compound & space group & theory & result \\
\hline
Ag6CdGa & P4/mmm & vdW-DF3-opt2 & DOS within ~0.2 eV of E$_F$ 0.319 states/eV per atom \\
Ag2BiGaS4 & Pmn21 & DFT-r2SCAN & C$_{44}$ 6.4 GPa; C$_{55}$ 14.1 GPa; C$_{66}$ 13.3 GPa \\
YbAl$_2$S$_4$ (ytterbium thioaluminate) & #66 & DFT-r2SCAN & pressure coefficient of the band gap dE_g/dP -59.4 meV/GPa; calculated hydrostatic deformation potential of the gap (dE_g/dlnV) 2.60 eV; calculated dE_g^dir/d ln V 2.61 eV; bulk modulus 43.8 GPa \\
Fr$_4$OsO$_6$ (francium osmium oxide) & #167 & DFT-r2SCAN & mean Bader basin volume V$_{Bader}$ of Fr 40.0 Å^3; mean Bader basin volume V$_{Bader}$ of Os 8.8 Å^3; mean Bader basin volume V$_{Bader}$ of O 15.7 Å^3 \\